Ba<sub>2</sub>LuFeO<sub>6</sub> (space group Fm-3m, no. 225) by AM05 (remark: not the ground state) => total moment μ<sub>tot</sub> 3.0 μB per formula unit
Na<sub>2</sub>EuHg<sub>2</sub> (space group P-3m1, no. 164) by DFT-PBE => total moment μ<sub>tot</sub> 0.00 μB per formula unit